Computed values

## SrMgZnAl2 (Imm2, #44)
r2SCAN meta-GGA results
E_hull: 15 meV atom⁻¹
cohesive energy: 2.68 eV atom⁻¹
electronic DOS g(E_F): 0.35 per eV per atom
bare electronic specific heat coefficient γ: 4.15 mJ/(mol K²)
crystal density: 3.38 g/cm3

## Hf4NiC2 (Cmcm, #63)
r2SCAN meta-GGA results
E_hull: 33 meV atom⁻¹
cohesive energy: 7.25 eV atom⁻¹
electronic DOS g(E_F): 0.40 per eV per atom
bare electronic specific heat coefficient γ: 6.65 mJ/(mol K²)
crystal density: 12.53 g/cm3
formation energy per atom including spin-orbit coupling: -0.779 eV atom⁻¹

## MgTiIrZn (F-43m, #216)
r2SCAN meta-GGA results
E_hull: 48 meV atom⁻¹
cohesive energy: 4.25 eV atom⁻¹
electronic DOS g(E_F): 0.72 per eV per atom
bare electronic specific heat coefficient γ: 6.80 mJ/(mol K²)
crystal density: 9.07 g/cm3
formation energy per atom including spin-orbit coupling: -0.497 eV atom⁻¹

## Mg8Pt2Ag (C2/m, #12)
r2SCAN meta-GGA results
E_hull: 89 meV atom⁻¹
cohesive energy: 2.94 eV atom⁻¹
electronic DOS g(E_F): 0.33 per eV per atom
bare electronic specific heat coefficient γ: 8.6 mJ/(mol K²)
crystal density: 5.15 g/cm3
formation energy per atom including spin-orbit coupling: -0.391 eV atom⁻¹

## V4NiPt5 (P4/mmm)
r2SCAN meta-GGA results
E_hull: 65 meV atom⁻¹
cohesive energy: 5.72 eV atom⁻¹
electronic DOS g(E_F): 0.76 per eV per atom
bare electronic specific heat coefficient γ: 17.9 mJ/(mol K²)
crystal density: 14.76 g/cm3
formation energy per atom including spin-orbit coupling: -0.537 eV atom⁻¹

## MnAl6Si2 (P-62m, #189)
r2SCAN meta-GGA results
E_hull: 142 meV atom⁻¹
cohesive energy: 3.76 eV atom⁻¹
electronic DOS g(E_F): 0.28 per eV per atom
bare electronic specific heat coefficient γ: 5.94 mJ/(mol K²)
crystal density: 3.27 g/cm3

## Li2CeThSe4 (P2/m)
r2SCAN meta-GGA results
E_hull: 64 meV atom⁻¹
cohesive energy: 4.70 eV atom⁻¹
electronic DOS g(E_F): 0.54 per eV per atom
bare electronic specific heat coefficient γ: 10.16 mJ/(mol K²)
crystal density: 5.87 g/cm3
formation energy per atom including spin-orbit coupling: -1.796 eV atom⁻¹

## MoIrPt (Imm2, #44)
r2SCAN meta-GGA results
E_hull: 66 meV atom⁻¹
cohesive energy: 6.45 eV atom⁻¹
electronic DOS g(E_F): 0.61 per eV per atom
bare electronic specific heat coefficient γ: 4.29 mJ/(mol K²)
crystal density: 17.99 g/cm3
formation energy per atom including spin-orbit coupling: -0.296 eV atom⁻¹

## cubic germanium monoselenide (GeSe)
r2SCAN meta-GGA results
E_hull: 100 meV atom⁻¹
cohesive energy: 3.34 eV atom⁻¹
electronic DOS g(E_F): 0.003 per eV per atom
bare electronic specific heat coefficient γ: 0.012 mJ/(mol K²)
crystal density: 5.67 g/cm3
expt.: GeSe (Pnma): cohesive energy = 642 kJ/mol, or 3.33 eV per atom (heats of formation), density = 5.6 g/cm³

## LaY5Rh6 (Immm, #71)
r2SCAN meta-GGA results
E_hull: 41 meV atom⁻¹
cohesive energy: 5.59 eV atom⁻¹
electronic DOS g(E_F): 0.51 per eV per atom
bare electronic specific heat coefficient γ: 14.4 mJ/(mol K²)
crystal density: 8.13 g/cm3

## LaMg2Ni9 (R-3m, #166)
r2SCAN meta-GGA results
E_hull: 8 meV atom⁻¹
cohesive energy: 4.30 eV atom⁻¹
electronic DOS g(E_F): 0.67 per eV per atom
bare electronic specific heat coefficient γ: 19.0 mJ/(mol K²)
crystal density: 7.39 g/cm3
expt.: density = 7.11 g/cm³

## V4GaPN2 (P-6m2, #187)
r2SCAN meta-GGA results
E_hull: 101 meV atom⁻¹
cohesive energy: 5.24 eV atom⁻¹
electronic DOS g(E_F): 0.61 per eV per atom
bare electronic specific heat coefficient γ: 11.60 mJ/(mol K²)
crystal density: 6.09 g/cm3

## Ti5Rh4In (P4/mmm, #123)
r2SCAN meta-GGA results
E_hull: 28 meV atom⁻¹
cohesive energy: 5.45 eV atom⁻¹
electronic DOS g(E_F): 0.79 per eV per atom
bare electronic specific heat coefficient γ: 18.6 mJ/(mol K²)
crystal density: 8.10 g/cm3

## La3MgCu3 (Cmcm, #63)
r2SCAN meta-GGA results
E_hull: 36 meV atom⁻¹
cohesive energy: 3.73 eV atom⁻¹
electronic DOS g(E_F): 0.77 per eV per atom
bare electronic specific heat coefficient γ: 12.74 mJ/(mol K²)
crystal density: 6.20 g/cm3

## BaIn4Ga2 (Cmmm, #65)
r2SCAN meta-GGA results
E_hull: 71 meV atom⁻¹
cohesive energy: 2.77 eV atom⁻¹
electronic DOS g(E_F): 0.41 per eV per atom
bare electronic specific heat coefficient γ: 6.72 mJ/(mol K²)
crystal density: 6.59 g/cm3

## YCo2GeC (Cmcm, #63)
r2SCAN meta-GGA results
E_hull: 0.0 meV atom⁻¹
cohesive energy: 5.46 eV atom⁻¹
electronic DOS g(E_F): 0.32 per eV per atom
bare electronic specific heat coefficient γ: 3.75 mJ/(mol K²)
crystal density: 7.17 g/cm3